formula & symmetry & theory & remark & result \\
\hline
monoclinic AgTeSe$_{3}$ & C2/m, No. 12 & r2SCAN with spin–orbit coupling & The undoped crystal's own electrons and holes change the coefficient by 10 μV/K or more up to 10²⁰ per cm³ at 300 K, up to 10²⁰ at 600 K and up to 10²¹ at 900 K, and the second set's often at heavier doping and lower temperature too. Those values, of which some even have their sign reversed, hang on the overlap, and on giving electrons and holes the same relaxation time. r2SCAN can close a real gap. HSE06 gives these bands a gap of 0.16 eV & Seebeck coefficient along the maximum-conductivity direction at zero doping and T = 300 K 26 μV K⁻¹; Seebeck coefficient along the maximum-conductivity direction at zero doping and T = 600 K 7 μV K⁻¹; Seebeck coefficient along the maximum-conductivity direction at zero doping and T = 900 K 5 μV K⁻¹; intrinsic thermopower along the second most conductive direction at room temperature -91 μV K⁻¹; intrinsic thermopower along the second most conductive direction at 600 K -112 μV K⁻¹; intrinsic thermopower along the second most conductive direction at 900 K -123 μV K⁻¹ \\
Cu2SnSe2S & Cmc21 & r2SCAN with spin–orbit coupling & The undoped crystal's own electrons and holes change the coefficient by 10 μV/K or more up to 10¹⁹ per cm³ at 300 K, up to 10²⁰ at 600 K and up to 10²⁰ at 900 K, and the second set's often at heavier doping and lower temperature too. Those values, of which some even have their sign reversed, hang on the gap, and on giving electrons and holes the same relaxation time. r2SCAN usually makes a gap too narrow. HSE06 gives these bands a gap of 0.43 eV & undoped thermopower at room temperature with ∇T along a -108 μV K⁻¹; undoped thermopower at 600 K with ∇T along a -114 μV K⁻¹; undoped thermopower at 900 K with ∇T along a -124 μV K⁻¹; S$_{b}$ (undoped, 300 K) -52 μV K⁻¹; S$_{b}$ (undoped, 600 K) -53 μV K⁻¹; S$_{b}$ (undoped, 900 K) -57 μV K⁻¹ \\
SrCuTeF & P4/nmm & r2SCAN with spin–orbit coupling & - & Seebeck coefficient at zero doping and T = 900 K -402 μV K⁻¹ \\
tetragonal HgBeSe$_{2}$ & I$\bar{4}$2d, No. 122 & HSE06 with spin–orbit coupling & - & undoped thermopower at 900 K with ∇T along a -656 μV K⁻¹; intrinsic Seebeck coefficient along the c axis at 900 K -548 μV K⁻¹ \\
tetragonal TbRhSi$_{3}$ & I4mm, No. 107 & DFT-HSE06 & - & Seebeck coefficient at zero doping and T = 300 K 2 μV K⁻¹; Seebeck coefficient at zero doping and T = 600 K 3 μV K⁻¹; Seebeck coefficient at zero doping and T = 900 K 4 μV K⁻¹ \\
SnP2Se3S3 & R3 & r2SCAN with spin–orbit coupling & The undoped crystal's own electrons and holes change the coefficient by 10 μV/K or more up to 10¹⁸ per cm³ at 900 K, and the second set's often at heavier doping and lower temperature too. Those values hang on the gap, and on giving electrons and holes the same relaxation time. r2SCAN usually makes a gap too narrow. HSE06 gives these bands a gap of 1.51 eV & undoped thermopower at 600 K with ∇T along a -194 μV K⁻¹; undoped thermopower at 900 K with ∇T along a -82 μV K⁻¹; intrinsic Seebeck coefficient along the c axis at 600 K -874 μV K⁻¹; intrinsic Seebeck coefficient along the c axis at 900 K -585 μV K⁻¹ \\
tetragonal Ag$_{2}$InGaTe$_{4}$ & I$\bar{4}$, No. 82 & HSE06 with spin–orbit coupling & - & undoped thermopower at 600 K with ∇T along a -518 μV K⁻¹; undoped thermopower at 900 K with ∇T along a -332 μV K⁻¹; intrinsic Seebeck coefficient along the c axis at 600 K -499 μV K⁻¹; intrinsic Seebeck coefficient along the c axis at 900 K -325 μV K⁻¹ \\
orthorhombic Ba$_{3}$P$_{4}$ & Fdd2, No. 43 & r2SCAN with spin–orbit coupling & The undoped crystal's own electrons and holes change the coefficient by 10 μV/K or more up to 10¹⁸ per cm³ at 600 K and up to 10¹⁹ at 900 K, and the second set's often at heavier doping and lower temperature too. Those values, of which some even have their sign reversed, hang on the gap, and on giving electrons and holes the same relaxation time. r2SCAN usually makes a gap too narrow. HSE06 gives these bands a gap of 1.09 eV & intrinsic Seebeck coefficient along the c axis at 600 K -128 μV K⁻¹; intrinsic Seebeck coefficient along the c axis at 900 K -235 μV K⁻¹ \\
HgCdS2 & R3m & HSE06 with spin–orbit coupling & - & undoped thermopower at 600 K with ∇T along a -631 μV K⁻¹; undoped thermopower at 900 K with ∇T along a -399 μV K⁻¹; intrinsic Seebeck coefficient along the c axis at 600 K -734 μV K⁻¹; intrinsic Seebeck coefficient along the c axis at 900 K -463 μV K⁻¹ \\
monoclinic tin diiodide & C2/m, No. 12 & r2SCAN with spin–orbit coupling & - & Seebeck coefficient along the maximum-conductivity direction at zero doping and T = 900 K -429 μV K⁻¹; intrinsic thermopower along the second most conductive direction at 900 K -97 μV K⁻¹; thermoelectric power of the undoped crystal along its least conducting principal axis at 900 K -279 μV K⁻¹ \\
HoCuGe & P63/mmc & DFT-HSE06 & - & Seebeck coefficient at zero doping and T = 300 K -12 μV K⁻¹; Seebeck coefficient at zero doping and T = 600 K -23 μV K⁻¹; Seebeck coefficient at zero doping and T = 900 K -30 μV K⁻¹ \\
BaSn2 & P-3m1 & HSE06 with spin–orbit coupling & - & undoped thermopower at room temperature with ∇T along a 65 μV K⁻¹; undoped thermopower at 600 K with ∇T along a 25 μV K⁻¹; undoped thermopower at 900 K with ∇T along a -8 μV K⁻¹; intrinsic Seebeck coefficient along the c axis at room temperature 77 μV K⁻¹; intrinsic Seebeck coefficient along the c axis at 600 K 55 μV K⁻¹; intrinsic Seebeck coefficient along the c axis at 900 K 40 μV K⁻¹ \\
orthorhombic Ga$_{2}$Te$_{2}$S & Imm2, No. 44 & r2SCAN with spin–orbit coupling & - & undoped thermopower at 900 K with ∇T along a -316 μV K⁻¹; S$_{b}$ (undoped, 900 K) -625 μV K⁻¹; intrinsic Seebeck coefficient along the c axis at 900 K -60 μV K⁻¹ \\
CdIn2Se4 & I-42m & r2SCAN with spin–orbit coupling & - & undoped thermopower at 600 K with ∇T along a -661 μV K⁻¹; undoped thermopower at 900 K with ∇T along a -435 μV K⁻¹; intrinsic Seebeck coefficient along the c axis at 600 K -723 μV K⁻¹; intrinsic Seebeck coefficient along the c axis at 900 K -482 μV K⁻¹ \\
AuBr & P42/ncm & r2SCAN with spin–orbit coupling & - & Seebeck coefficient at zero doping and T = 900 K 108 μV K⁻¹ \\
rhombohedral CdIn$_{4}$Sb$_{4}$Se & R3m, No. 160 & HSE06 with spin–orbit coupling & - & Seebeck coefficient at zero doping and T = 300 K -101 μV K⁻¹; Seebeck coefficient at zero doping and T = 600 K -84 μV K⁻¹; Seebeck coefficient at zero doping and T = 900 K -86 μV K⁻¹ \\
triclinic LaCuW$_{2}$O$_{8}$ & P$\bar{1}$, No. 2 & r2SCAN with spin–orbit coupling & The undoped crystal's own electrons and holes change the coefficient by 10 μV/K or more up to 10¹⁸ per cm³ at 900 K, and the second set's often at heavier doping and lower temperature too. Those values hang on the gap, and on giving electrons and holes the same relaxation time. r2SCAN usually makes a gap too narrow. HSE06 gives these bands a gap of 2.63 eV & Seebeck coefficient at zero doping and T = 900 K -568 μV K⁻¹ \\
orthorhombic SrAu$_{2}$SnSe$_{4}$ & I222, No. 23 & r2SCAN with spin–orbit coupling & The undoped crystal's own electrons and holes change the coefficient by 10 μV/K or more up to 10¹⁸ per cm³ at 900 K, and the second set's often at heavier doping and lower temperature too. Those values hang on the gap, and on giving electrons and holes the same relaxation time. r2SCAN usually makes a gap too narrow. HSE06 gives these bands a gap of 1.28 eV & undoped thermopower at 600 K with ∇T along a -580 μV K⁻¹; undoped thermopower at 900 K with ∇T along a -289 μV K⁻¹; S$_{b}$ (undoped, 600 K) 38 μV K⁻¹; S$_{b}$ (undoped, 900 K) 153 μV K⁻¹; intrinsic Seebeck coefficient along the c axis at 600 K 382 μV K⁻¹; intrinsic Seebeck coefficient along the c axis at 900 K 341 μV K⁻¹ \\
InSbS3 & Pnma & r2SCAN with spin–orbit coupling & - & undoped thermopower at 900 K with ∇T along a -526 μV K⁻¹; S$_{b}$ (undoped, 900 K) -719 μV K⁻¹ \\
rhombohedral AlGeS & R$\bar{3}$m, No. 166 & r2SCAN with spin–orbit coupling & The undoped crystal's own electrons and holes change the coefficient by 10 μV/K or more up to 10¹⁸ per cm³ at 600 K and up to 10¹⁹ at 900 K, and the second set's often at heavier doping and lower temperature too. Those values hang on the gap, and on giving electrons and holes the same relaxation time. r2SCAN usually makes a gap too narrow. HSE06 gives these bands a gap of 0.78 eV & undoped thermopower at room temperature with ∇T along a 375 μV K⁻¹; undoped thermopower at 600 K with ∇T along a 128 μV K⁻¹; undoped thermopower at 900 K with ∇T along a 62 μV K⁻¹; intrinsic Seebeck coefficient along the c axis at room temperature -1114 μV K⁻¹; intrinsic Seebeck coefficient along the c axis at 600 K -681 μV K⁻¹; intrinsic Seebeck coefficient along the c axis at 900 K -533 μV K⁻¹ \\
tetragonal AgScCr$_{2}$O$_{8}$ & I$\bar{4}$m2, No. 119 & HSE06 with spin–orbit coupling & - & Seebeck coefficient at zero doping and T = 900 K -605 μV K⁻¹ \\
orthorhombic SrZnHf$_{2}$N$_{4}$ & Cmcm, No. 63 & r2SCAN with spin–orbit coupling & The undoped crystal's own electrons and holes change the coefficient by 10 μV/K or more up to 10¹⁸ per cm³ at 900 K, and the second set's often at heavier doping and lower temperature too. Those values hang on the gap, and on giving electrons and holes the same relaxation time. r2SCAN usually makes a gap too narrow. HSE06 gives these bands a gap of 1.57 eV & Seebeck coefficient at zero doping and T = 600 K -388 μV K⁻¹; Seebeck coefficient at zero doping and T = 900 K -311 μV K⁻¹ \\
SrAg2SiSe4 & I222 & HSE06 with spin–orbit coupling & - & undoped thermopower at 600 K with ∇T along a -228 μV K⁻¹; undoped thermopower at 900 K with ∇T along a -156 μV K⁻¹; S$_{b}$ (undoped, 600 K) -55 μV K⁻¹; S$_{b}$ (undoped, 900 K) -12 μV K⁻¹; intrinsic Seebeck coefficient along the c axis at 600 K -238 μV K⁻¹; intrinsic Seebeck coefficient along the c axis at 900 K -162 μV K⁻¹ \\
monoclinic Ag$_{2}$HgGeTe$_{2}$Se$_{2}$ & C2, No. 5 & HSE06 with spin–orbit coupling & - & Seebeck coefficient along the maximum-conductivity direction at zero doping and T = 300 K -292 μV K⁻¹; Seebeck coefficient along the maximum-conductivity direction at zero doping and T = 600 K -200 μV K⁻¹; Seebeck coefficient along the maximum-conductivity direction at zero doping and T = 900 K -146 μV K⁻¹; intrinsic thermopower along the second most conductive direction at room temperature -501 μV K⁻¹; intrinsic thermopower along the second most conductive direction at 600 K -264 μV K⁻¹; intrinsic thermopower along the second most conductive direction at 900 K -181 μV K⁻¹ \\
cubic hafnium(IV) nitride & - & HSE06 with spin–orbit coupling & - & Seebeck coefficient at zero doping and T = 900 K -376 μV K⁻¹ \\
NaCl-type erbium antimonide & - & r2SCAN with spin–orbit coupling & The undoped crystal's own electrons and holes change the coefficient by 10 μV/K or more up to 10²¹ per cm³ at 300 K, up to 10²¹ at 600 K and up to 10²¹ at 900 K, and the second set's often at heavier doping and lower temperature too. Those values, of which some even have their sign reversed, hang on the overlap, and on giving electrons and holes the same relaxation time. r2SCAN can close a real gap. In the DFT code and without spin-orbit coupling, HSE06 gives these bands no gap & Seebeck coefficient at zero doping and T = 300 K -7 μV K⁻¹; Seebeck coefficient at zero doping and T = 600 K -13 μV K⁻¹; Seebeck coefficient at zero doping and T = 900 K -18 μV K⁻¹ \\
cubic In$_{8}$As$_{7}$P & F$\bar{4}$3m, No. 216 & r2SCAN with spin–orbit coupling & The undoped crystal's own electrons and holes change the coefficient by 10 μV/K or more up to 10¹⁸ per cm³ at 300 K, up to 10¹⁹ at 600 K and up to 10¹⁹ at 900 K, and the second set's often at heavier doping and lower temperature too. Those values, of which some even have their sign reversed, hang on the gap, and on giving electrons and holes the same relaxation time. r2SCAN usually makes a gap too narrow. HSE06 gives these bands a gap of 0.47 eV & Seebeck coefficient at zero doping and T = 300 K -213 μV K⁻¹; Seebeck coefficient at zero doping and T = 600 K -122 μV K⁻¹; Seebeck coefficient at zero doping and T = 900 K -94 μV K⁻¹ \\
monoclinic Hg$_{3}$O$_{2}$Cl$_{2}$ & P2$_{1}$/c, No. 14 & r2SCAN with spin–orbit coupling & The undoped crystal's own electrons and holes change the coefficient by 10 μV/K or more up to 10¹⁹ per cm³ at 600 K and up to 10²⁰ at 900 K, and the second set's often at heavier doping and lower temperature too. Those values, of which some even have their sign reversed, hang on the gap, and on giving electrons and holes the same relaxation time. r2SCAN usually makes a gap too narrow. HSE06 gives these bands a gap of 1.29 eV & Seebeck coefficient at zero doping and T = 300 K -672 μV K⁻¹; Seebeck coefficient at zero doping and T = 600 K -353 μV K⁻¹; Seebeck coefficient at zero doping and T = 900 K -251 μV K⁻¹ \\
orthorhombic YWB$_{4}$ & Pbam, No. 55 & r2SCAN with spin–orbit coupling & The undoped crystal's own electrons and holes change the coefficient by 10 μV/K or more up to 10¹⁸ per cm³ at 300 K, up to 10¹⁹ at 600 K and up to 10²⁰ at 900 K, and the second set's often at heavier doping and lower temperature too. Those values, of which some even have their sign reversed, hang on the gap, and on giving electrons and holes the same relaxation time. r2SCAN usually makes a gap too narrow. HSE06 gives these bands a gap of 0.44 eV & Seebeck coefficient at zero doping and T = 300 K 57 μV K⁻¹; Seebeck coefficient at zero doping and T = 600 K -20 μV K⁻¹; Seebeck coefficient at zero doping and T = 900 K -67 μV K⁻¹ \\
orthorhombic TaCoGe & Pnma, No. 62 & r2SCAN with spin–orbit coupling & The undoped crystal's own electrons and holes change the coefficient by 10 μV/K or more up to 10²¹ per cm³ at 300 K, up to 10²¹ at 600 K and up to 10²¹ at 900 K, and the second set's often at heavier doping and lower temperature too. Those values, of which some even have their sign reversed, hang on the overlap, and on giving electrons and holes the same relaxation time. HSE06 gives these bands no gap & undoped thermopower at room temperature with ∇T along a 37 μV K⁻¹; undoped thermopower at 600 K with ∇T along a 18 μV K⁻¹; undoped thermopower at 900 K with ∇T along a -2 μV K⁻¹; S$_{b}$ (undoped, 300 K) -5 μV K⁻¹; S$_{b}$ (undoped, 600 K) -19 μV K⁻¹; S$_{b}$ (undoped, 900 K) -18 μV K⁻¹ \\
triclinic Li$_{6}$Nb$_{2}$O$_{7}$ & P$\bar{1}$, No. 2 & r2SCAN with spin–orbit coupling & The undoped crystal's own electrons and holes change the coefficient by 10 μV/K or more up to 10¹⁹ per cm³ at 600 K and up to 10²⁰ at 900 K, and the second set's often at heavier doping and lower temperature too. Those values hang on the gap, and on giving electrons and holes the same relaxation time. r2SCAN usually makes a gap too narrow. HSE06 gives these bands a gap of 1.28 eV & Seebeck coefficient at zero doping and T = 300 K 42 μV K⁻¹; Seebeck coefficient at zero doping and T = 600 K 50 μV K⁻¹; Seebeck coefficient at zero doping and T = 900 K 59 μV K⁻¹ \\
tetragonal Zn$_{2}$SnSiP$_{4}$ & I$\bar{4}$, No. 82 & HSE06 with spin–orbit coupling & - & Seebeck coefficient at zero doping and T = 900 K 93 μV K⁻¹ \\